Calculated properties

According to revTPSS, UCdO4 (R-3m) has a hole mass (harmonic mean over directions) of 1.357 m_e.